Simulation summary

[DFT (r2SCAN)] SrIr2SiAs [P4/mmm]: volume of the conventional unit cell (10 atoms) = 190.0 Å³
[MACE-MPA-0 (machine-learned potential)] RhAsS [No. 198]: volume of the conventional unit cell (12 atoms) = 201.8 Å³
[DFT (r2SCAN)] Nb2Ru5Si3 [No. 166]: volume of the conventional unit cell (hexagonal axes, 30 atoms) = 414.9 Å³
[DFT (r2SCAN)] Ge3Te4S2 [No. 43]: volume of the conventional unit cell (Z = 8) = 2768 Å³
[DFT-PBEsol] YSc2In3Te6 [No. 12]: volume of the conventional unit cell (Z = 2) = 721.5 Å³
[rVV10] Si3GeTe4I4 [No. 1] (remark: doubtful: it relaxed to a cell whose proportions differ from the given one's by over 8%): volume of the conventional unit cell = 431.2 Å³, number of atoms in the cell = 12
[DFT (r2SCAN)] Sc6Al2N [No. 225]: volume of the conventional unit cell = 697.0 Å³, number of formula units Z = 4, volume per atom = 19.36 Å³
[MACE-MPA-0 (machine-learned potential)] AgHfNbC [No. 10]: volume of the conventional unit cell (8 atoms) = 128.4 Å³, volume per atom = 16.05 Å³
[r2SCAN+rVV10] YCmBr6 [No. 146]: volume of the conventional unit cell (hexagonal axes) = 843.8 Å³, number of atoms in the cell = 24, volume per atom = 35.16 Å³
[r2SCAN+rVV10] 3R-MoSeS: volume of the conventional unit cell (hexagonal axes, 9 atoms) = 173.4 Å³
[LAK] AgZr [No. 164] (remark: doubtful: it relaxed to a cell whose proportions differ from the given one's by over 8%): volume of the conventional unit cell (4 atoms) = 90.31 Å³, volume per atom = 22.58 Å³
[Stillinger-Weber (force field)] HgCdS2 [P63mc]: volume of the conventional unit cell (8 atoms) = 199.9 Å³
[r2SCAN+rVV10] BiAlO4 [No. 65]: volume of the conventional unit cell = 133.0 Å³, number of atoms in the cell = 12
[r2SCAN+rVV10] TlF [No. 57]: volume of the conventional unit cell (Z = 4) = 163.6 Å³
[r2SCAN+rVV10] Rb3PbCe2S6 [C2/m]: volume of the conventional unit cell = 697.9 Å³, number of atoms in the cell = 24
[MS-B86bl] TiWGe2Si2 [No. 5]: volume of the conventional unit cell = 174.5 Å³, number of formula units Z = 2, volume per atom = 14.54 Å³
[DFT (r2SCAN)] RuTaO5 [P2/c]: volume of the conventional unit cell (28 atoms) = 315.8 Å³
[DFT (r2SCAN)] PbCdSnS3 [No. 156]: volume of the conventional unit cell = 142.7 Å³, number of formula units Z = 1
[DFT (r2SCAN)] Ba2Ir5B4 [Fmmm]: volume of the conventional unit cell (Z = 4) = 668.4 Å³, volume per atom = 15.19 Å³
[hybrid DFT (HSE06)] ScGa3InN5 [Imm2]: volume of the conventional unit cell = 208.8 Å³, number of atoms in the cell = 20
[r2SCAN+rVV10] KGa2I3Br4 [No. 8]: volume of the conventional unit cell = 746.4 Å³, number of atoms in the cell = 20, volume per atom = 37.32 Å³
[r2SCAN+rVV10] YPt2NiGa4 [R-3m]: volume of the conventional unit cell (hexagonal axes) = 388.5 Å³, number of formula units Z = 3
[DFT (r2SCAN)] Sr3CaTi4O12 [No. 5]: volume of the conventional unit cell = 470.4 Å³, number of atoms in the cell = 40, volume per atom = 11.76 Å³
[GFN1-xTB (tight binding)] rock-salt InN: volume of the conventional unit cell (Z = 4) = 114.8 Å³
[DFT-PBEsol] FeNi4 [No. 71]: volume of the conventional unit cell = 105.4 Å³, number of formula units Z = 2, volume per atom = 10.54 Å³
[DFT (r2SCAN)] Sc3Se2S [No. 71]: volume of the conventional unit cell = 234.1 Å³, number of atoms in the cell = 12, volume per atom = 19.51 Å³
[PET-OMat-S (machine-learned potential)] Ru3CoNi2 [No. 47]: volume of the conventional unit cell = 73.77 Å³, number of formula units Z = 1
[rev-vdW-DF2] rock-salt GeSe [No. 225]: volume of the conventional unit cell = 179.3 Å³, number of atoms in the cell = 8
[optB86b-vdW+U] LaIrSi3 [No. 107]: volume of the conventional unit cell = 181.5 Å³, number of atoms in the cell = 10
[MACE-MPA-0 (machine-learned potential)] Ti6Al2C [No. 225]: volume of the conventional unit cell (36 atoms) = 549.3 Å³
[DFT (r2SCAN)] Sr3Ag [Pnma]: volume of the conventional unit cell (16 atoms) = 687.8 Å³, volume per atom = 42.99 Å³
[DFT (r2SCAN)] NaLiCuOF2 [P1]: volume of the conventional unit cell (72 atoms) = 749.5 Å³